DFT results

Within DFT (LDA), HfSnO4 (Cmmm) is found to have a cell volume of 144.0 Å³ and a number of atoms in the cell of 12.